DFT results

Au$_4$PbSiP$_2$Sb$_2$ (space group Amm2, orthorhombic); PBEsol; unit cell volume (Z = 2) 457.1 Å³
cinnabar HgTe; PBE+D3(BJ)-ATM+SOC; unit cell volume (Z = 3) 182.0 Å³
H$_8$P$_2$ClF (space group F-43m, cubic); PET-MAD-S 1.6+D3(BJ) (machine-learned potential); unit cell volume 513.0 Å³; number of formula units Z 4
Cs$_2$Sn$_2$Br$_5$Cl (space group Pmc2$_1$, orthorhombic); PBEsol; unit cell volume 702.3 Å³; number of formula units Z 2; volume per atom 35.11 Å³
TiMoN (space group Imma, orthorhombic); PBEsol; unit cell volume 141.3 Å³; number of formula units Z 4
NaFeO6Cl (space group P312); r²SCAN; unit cell volume (9 atoms) 97.52 Å³; volume per atom 10.84 Å³
Hf$_2$BTe (space group P6$_3$/mmc, hexagonal); r²SCAN+rVV10; unit cell volume 148.1 Å³; number of atoms in the cell 8; volume per atom 18.51 Å³
Cd4Br3Cl5 (space group P-3m1); HSEsol; unit cell volume 1346 Å³; number of atoms in the cell 48
Sc$_2$CuHg (space group Fm-3m, cubic); PBEsol; unit cell volume 301.3 Å³; number of formula units Z 4
Cs$_{10}$Te$_4$S (space group I4/m, tetragonal); r²SCAN+rVV10; unit cell volume 1645 Å³; number of formula units Z 2
TaPbSe$_2$ (space group P6$_3$/mmc, hexagonal); BEEF-vdW; unit cell volume (8 atoms) 202.6 Å³
LuTaO$_4$ (space group P-4m2, tetragonal); MACE-MPA-0+D3(BJ) (machine-learned potential); unit cell volume 65.58 Å³; number of formula units Z 1; volume per atom 10.93 Å³
SnGe$_3$S$_4$ (space group Pmmm, orthorhombic); SevenNet-0 (machine-learned potential); unit cell volume 171.5 Å³; number of formula units Z 1
RuCu (space group Amm2); HSE06; unit cell volume 151.7 Å³; number of formula units Z 6
ordered ZnS$_{0.5}$Se$_{0.5}$ (space group P3m1, trigonal); Stillinger-Weber (force field); unit cell volume (4 atoms) 85.70 Å³; volume per atom 21.43 Å³
LiBiSSe (space group R3m, rhombohedral); r²SCAN; unit cell volume (hexagonal axes) 273.6 Å³; number of atoms in the cell 12